## ZnBr2·2H2O in Immm
r²SCAN+rVV10 results
per-atom electron population of the occupied Zn(3d) states: 10
barycentre of the filled part of the Zn 3d band referenced to the valence band edge E_v: -4.77 eV
per-atom electron population of the occupied O(2p) states: 5.1
barycentre of the filled part of the O 2p band referenced to the valence band edge E_v: -4.19 eV
per-atom electron population of the occupied H(1s) states: 0.4
barycentre of the filled part of the H 1s band referenced to the valence band edge E_v: -6.98 eV

## SrHF in P4/nmm
r2SCAN meta-GGA results
ΔE_f: -2.44 eV atom⁻¹

## TiPdZn in I4mm
r2SCAN meta-GGA results
per-atom electron population of the occupied Ti(3d) states: 3.0
titanium 3d band centre (filled states only, Fermi level at zero): -2.02 eV
per-atom electron population of the occupied Pd(4d) states: 9.3
palladium 4d band centre (filled states only, Fermi level at zero): -3.90 eV
per-atom electron population of the occupied Zn(3d) states: 9.9
zinc 3d band centre (filled states only, Fermi level at zero): -7.74 eV

## TlOsBr6 in C2/c
r²SCAN+rVV10 results
stiffness coefficient c46: -1.1 GPa

## inverse trirutile Cr2TeO6
Meep, on r²SCAN+U with the gap of HSE06 results
wire-grid polarisation extinction ratio for 248 nm light: 6.1 dB
pass-axis transmittance of the wire grid at 248 nm: 80 %

## YMn2BC in Cm
r2SCAN meta-GGA results
mean net atomic charge of Y from Bader analysis: 1.81 e
mean net atomic charge of Mn from Bader analysis: 0.45 e
mean net atomic charge of B from Bader analysis: -1.09 e
mean net atomic charge of C from Bader analysis: -1.63 e

## Tl6Ba6Hf4IrTa7O36 in R-3m
r2SCAN meta-GGA results
ΔE_f: -2.87 eV atom⁻¹

## Ag2GaAl6 in Immm
r2SCAN meta-GGA results
remark: metallic, and in good metals electrons carry most of the heat
Pugh's ductility index (B/G): 4.92
P-wave velocity V_P: 4.72 km/s
sound velocity v_T (shear mode): 1.89 km/s
average sound velocity: 2.14 km/s
characteristic Debye temperature Θ: 249 K
minimum phonon thermal conductivity: 0.73 W/(m·K)

## Zn2SnO4 in Imma
r2SCAN meta-GGA results
ΔE_f: -1.58 eV atom⁻¹

## Ru2CoCuAl2(110) surface in P4/mmm, slab thickness = 6.1 Å
HSE06 hybrid DFT results
remark: doubtful
electronic density of states near the Fermi level (within about 0.2 eV): 0.269 states/eV per atom

## Sr4ZrN4 in P-1, CB electrons
HSE06+SOC results
Seebeck coefficient (1e+18 cm⁻³ doping, 600 K): -462 uV/K
Seebeck coefficient (1e+19 cm⁻³ doping, 600 K): -268 uV/K
Seebeck coefficient (1e+20 cm⁻³ doping, 600 K): -104 uV/K

## amorphous Sc2O3-Ta2O5 (molar ratio 50:50)
r²SCAN+rVV10 results
remark: a learned potential made the glass
Cahill-Pohl minimum thermal conductivity at 300 K: 0.98 W/(m·K)
Cahill-Pohl minimum thermal conductivity at high temperature: 1.1 W/(m·K)
compressional wave velocity: 5.15 km/s
shear wave speed: 2.69 km/s

## InAl2PAs2 in I-4m2, -3% [110] uniaxial strain
mBJ results
theoretical energy gap: 1.81 eV

## cubic TaIr3(100) on orthorhombic MgB7(010)
r²SCAN+rVV10 results
remark: this method failed a lab check: work of separation
separation work: 3.20 J/m²

## FeIr4Al5 in P4/mmm
r2SCAN meta-GGA results
incompressibility: 243 GPa

## Ag5CuBr12 in P-1
r²SCAN+U+rVV10 results
net magnetic moment μ: 0.00 μB/atom

## PbCu2SiS4 in P3221
r2SCAN meta-GGA results
incompressibility: 60 GPa

## K2NpSnS4 in P2/m
r²SCAN+rVV10 results
mean net atomic charge of K from Bader analysis: 0.81 e
mean net atomic charge of Np from Bader analysis: 2.01 e
mean net atomic charge of Sn from Bader analysis: 1.10 e
mean net atomic charge of S from Bader analysis: -1.18 e

## W2IrNi in Pmm2, -1.5% [100] uniaxial strain
r²SCAN+SOC results
average volume per atom: 14.0 Å³ per atom

## Sc3HfCu2 in P4/mmm, point defect Sc_Hf⁰, pure-element reservoirs, 24-atom supercell
HSE06 hybrid DFT results
remark: doubtful: it includes the strain energy of another functional's geometry
defect formation energy: 0.10 eV

## Ni3Pd13Te2 in P4/mmm
r2SCAN meta-GGA results
average volume per atom: 16.0 Å³ per atom

## Na2ScCrO4 in P2/m, point defect Sn_Cr, 1 out of 4
DFT (PBEsol) results
net μ_spin per cell: 8 μB
maximum site-projected spin moment: 2.516 μB

## Na3MoO4Cl in P4/nmm, based on the r2SCAN crystal structure
mBJ results
theoretical energy gap: 5.09 eV

## ordered Cs1.5Rb0.5KBi in P3m1
HSE06 hybrid DFT results
remark: doubtful: it includes the strain energy of another functional's geometry
ΔE_f: -0.42 eV atom⁻¹

## Pd15AuIn4 in P4/mmm
r2SCAN meta-GGA results
electronic density of states N(E_F) with SO coupling: 0.68 per eV per atom

## ZnSc2SnN4 in Pm
DFT (PBEsol) results
remark: doubtful
direction-averaged hole mass m_h (harmonic mean): 1.617 m0

## KPb2(CO3)2F in P63/mmc
r²SCAN+rVV10 results
E_hull: 0.0 meV per atom
E_coh: 5.18 eV atom⁻¹
ρ: 5.94 g/cm³
energy of formation including the spin-orbit interaction: -1.746 eV atom⁻¹
measured: density 5.807 g/cm³ (X-ray density)

## amorphous Se60Ge25Te15
r²SCAN+rVV10 results
remark: a learned potential made the glass
average Ge Born effective charge Z*: 2.40 e
average Se Born effective charge Z*: -1.08 e
average Te Born effective charge Z*: 0.42 e

## Be2Hg2STe3 in Pmm2
GLLB-SC results
direction-averaged hole mass m_h (harmonic mean): 0.174 m0

## B2 HoRh(111) on trigonal Ge2As2Te5(0001)
r²SCAN+rVV10 results
shortest nearest-neighbor distance across the interface: 2.65 Å
interface dipole potential: -1.91 eV

## MgAu2O4 in I4_1/a, CB electrons
HSE06+SOC results
Seebeck coefficient (1e+18 cm⁻³ doping, 300 K): -657 uV/K
Seebeck coefficient (1e+19 cm⁻³ doping, 300 K): -459 uV/K
Seebeck coefficient (1e+20 cm⁻³ doping, 300 K): -267 uV/K
Seebeck coefficient (1e+21 cm⁻³ doping, 300 K): -111 uV/K

## TiNi2Si2 in P4/mbm
DFT (PBEsol) results
average volume per atom: 12.0 Å³ per atom